First-principles data

Formula & Space group & Functional & Remark & Result \\
\hline
Mo$_2$Ru$_3$Al & No. 123 & DFT-r2SCAN & - & unit-cell volume 84.98 Å³; number of formula units Z 1 \\
LaWO$_4$ & No. 65 & PBEsol+U & - & unit-cell volume (Z = 2) 171.2 Å³; volume per atom 14.27 Å³ \\
In$_3$GaP$_2$As$_2$ & No. 38 & DFT-r2SCAN & - & unit-cell volume 410.2 Å³; number of formula units Z 2 \\
In$_2$Te & No. 12 & DFT-PBEsol & - & unit-cell volume (Z = 4) 353.2 Å³ \\
Ca$_2$Au$_2$Ag$_2$SiGe$_3$ & No. 5 & DFT-PBEsol & - & unit-cell volume 390.4 Å³; number of formula units Z 2; volume per atom 19.52 Å³ \\
Ni$_2$Au & No. 191 & DFT-r2SCAN & - & unit-cell volume 39.24 Å³; number of atoms in the cell 3 \\
Ti$_5$SnSi$_2$ & No. 140 & DFT-r2SCAN & - & unit-cell volume (Z = 4) 530.7 Å³ \\
HfZrNb$_2$Si$_2$ & No. 107 & DFT-r2SCAN & - & unit-cell volume 214.9 Å³; number of formula units Z 2; volume per atom 17.91 Å³ \\
ScB12 & Fm-3m & rSCAN & - & unit-cell volume 403.1 Å³; number of formula units Z 4; volume per atom 7.752 Å³ \\
MgLa2Y & I-4m2 & DFT-HSE06 & - & unit-cell volume (Z = 2) 265.0 Å³ \\
Sr$_2$TiRuO$_6$ & No. 87 & SevenNet-0 (machine-learned potential) & - & unit-cell volume (Z = 2) 247.3 Å³ \\
UAuSb$_2$ & No. 129 & BEEF-vdW & not the ground state & unit-cell volume 197.3 Å³; number of atoms in the cell 8; volume per atom 24.67 Å³ \\
C12H8AgN5O3 & C2 & rVV10 & - & unit-cell volume 627.0 Å³; number of atoms in the cell 58 \\
Mg$_2$Rh & No. 63 & DFT-PBEsol & - & unit-cell volume 193.8 Å³; number of atoms in the cell 12 \\
Ba$_2$NiAs$_2$ & No. 71 & DFT-r2SCAN & - & unit-cell volume 263.9 Å³; number of formula units Z 2; volume per atom 26.39 Å³ \\
Mg2Au2Ga & Immm & DFT (LDA) & - & unit-cell volume (10 atoms) 181.8 Å³ \\
Ti$_2$AuNiAl$_2$ & No. 187 & EAM (force field) & - & unit-cell volume (Z = 1) 100.6 Å³; volume per atom 16.76 Å³ \\
C$_6$H$_6$S$_6$ & No. 14 & r2SCAN+D3(BJ) & - & unit-cell volume 477.3 Å³; number of atoms in the cell 36; volume per atom 13.26 Å³ \\
orthorhombic magnesium silicon nitride & - & PBE+D3(BJ) & - & unit-cell volume (16 atoms) 171.5 Å³; volume per atom 10.72 Å³ \\
Sc$_2$Ir$_6$B & No. 225 & DFT-r2SCAN & - & unit-cell volume 514.1 Å³; number of atoms in the cell 36; volume per atom 14.28 Å³ \\
ordered CdS$_{0.5}$Se$_{0.5}$ & No. 160 & DFT-PBEsol & - & unit-cell volume (hexagonal axes, 12 atoms) 317.6 Å³ \\
zinc-blende aluminum antimonide & - & DFT-PBE & - & unit-cell volume 241.1 Å³; number of atoms in the cell 8; volume per atom 30.14 Å³ \\
SnMg$_2$S$_3$ & No. 156 & PET-OMat-S (machine-learned potential) & - & unit-cell volume 158.1 Å³; number of atoms in the cell 6 \\
L10 NiFe & No. 123 & DFT-r2SCAN & - & unit-cell volume (Z = 1) 22.44 Å³ \\
Rh$_7$Ni$_5$ & No. 25 & DFT-PBEsol & - & unit-cell volume (12 atoms) 148.4 Å³ \\
CoNiSi$_2$ & No. 31 & DFT-PBEsol & - & unit-cell volume (Z = 4) 185.3 Å³; volume per atom 11.58 Å³ \\
ZnMnO(AsO4) & Pnma & r2SCAN+U & - & unit-cell volume 406.1 Å³; number of atoms in the cell 32 \\
Ca$_3$TiCAs$_2$ & No. 187 & DFT-r2SCAN & - & unit-cell volume 163.2 Å³; number of atoms in the cell 7 \\
Li$_3$CmSe$_3$ & No. 148 & DFT-r2SCAN & - & unit-cell volume (hexagonal axes, 42 atoms) 961.0 Å³ \\
face-centered cubic gold & - & DFT-PBE & - & unit-cell volume 71.76 Å³; number of atoms in the cell 4 \\
BaIn$_6$ & No. 63 & DFT-r2SCAN & - & unit-cell volume (Z = 4) 842.2 Å³ \\
ZrRuAuZn & No. 47 & HISS & - & unit-cell volume 64.50 Å³; number of atoms in the cell 4; volume per atom 16.13 Å³ \\